We ran HSE06 on KRhSe2 (P-3m1) (on the lattice of KRhS2) and found that its calculated smallest direct gap is 2.203 eV.
When ZrSi2C3 (Imm2) is calculated with HSE06, the calculated smallest direct gap is 1.115 eV.
We ran HSE06 on Sn₅SSe₃Te (R3m) (with the lattice vectors of Pb₅SSe₃Te) and found that its calculated smallest direct gap is 0.500 eV.
As measured, unstrained Mg3V2O8 (Cmce) has an optical gap of 3.85 eV (fundamental absorption boundary, optical absorption). When Mg₃V₂O₈ (Cmce) (+1% biaxial strain parallel to (100)) is calculated with LDA, the calculated smallest direct gap is 3.284 eV.